Simulation summary

At the VASP (PBEsol) level, the Σ7(21-30) GB in Ti with co-segregated Ca and F shows a boundary energy of -0.546 J/m², a segregation energy of -1.20 eV per solute and a boundary expansion of 1.13 Å.